Simulation summary

- rhombohedral InCeRa3S6 [R-3c]: r2SCAN+rVV10 largest spin magnetic moment in an atom-centered sphere 0.99 Bohr magnetons
- SrFeAuP [P4/nmm]: r2SCAN largest spin magnetic moment in an atom-centered sphere 2.51 Bohr magnetons
- tetragonal AlPd6V [P4/mmm]: r2SCAN largest spin magnetic moment in an atom-centered sphere 1.59 Bohr magnetons
- orthorhombic HgCu4F12 [Immm]: r2SCAN largest spin magnetic moment in an atom-centered sphere 0.95 Bohr magnetons, mean spin splitting ⟨ΔEs⟩ of the filled bands (topmost 1 eV) 0.010 eV, mean spin-splitting energy over the first 1 eV of the unoccupied bands 0.005 eV, ΔE (lowest non-altermagnetic order minus lowest altermagnetic order) 5.0 meV per magnetic atom
- FeCo3Si4 [R3]: r2SCAN largest spin magnetic moment in an atom-centered sphere 0.98 Bohr magnetons
- MnP2S8 [P-1]: r2SCAN+rVV10 largest spin magnetic moment in an atom-centered sphere 3.01 Bohr magnetons
- monoclinic Np2LiRb3S6 [C2/m]: r2SCAN+rVV10 largest spin magnetic moment in an atom-centered sphere 2.94 Bohr magnetons
- monoclinic Co2Y2La3 [C2/m]: r2SCAN largest spin magnetic moment in an atom-centered sphere 1.36 Bohr magnetons
- orthorhombic CoCa2O4 [Immm]: r2SCAN+U largest spin magnetic moment in an atom-centered sphere 1.17 Bohr magnetons
- monoclinic Cu6La2CaBa3O13 [Cm]: r2SCAN+U largest spin magnetic moment in an atom-centered sphere 0.58 Bohr magnetons, mean spin splitting ⟨ΔEs⟩ of the filled bands (topmost 1 eV) 0.021 eV, mean spin-splitting energy over the first 1 eV of the unoccupied bands 0.043 eV, ΔE (lowest non-altermagnetic order minus lowest altermagnetic order) 0.5 meV per magnetic atom
- monoclinic USc2Rb2Te6 [C2/m]: r2SCAN+rVV10 largest spin magnetic moment in an atom-centered sphere 2.16 Bohr magnetons
- monoclinic Cu6MnGe2 [C2/m]: r2SCAN largest spin magnetic moment in an atom-centered sphere 3.73 Bohr magnetons
- monoclinic MnBiGeO5 [C2/c]: r2SCAN+U largest spin magnetic moment in an atom-centered sphere 3.33 Bohr magnetons, ΔE (lowest non-altermagnetic order minus lowest altermagnetic order) -11 meV per magnetic atom
- orthorhombic CrCoF5 [Immm]: r2SCAN+U largest spin magnetic moment in an atom-centered sphere 2.59 Bohr magnetons
- Gd2Ir3Ge5 [Ibam]: r2SCAN largest spin magnetic moment in an atom-centered sphere 7.05 Bohr magnetons, ΔE (lowest non-altermagnetic order minus lowest altermagnetic order) -2.2 meV per magnetic atom
- Cu4OF6 [P42/nmc]: r2SCAN+U largest spin magnetic moment in an atom-centered sphere 0.78 Bohr magnetons, ΔE (lowest non-altermagnetic order minus lowest altermagnetic order) -1.6 meV per magnetic atom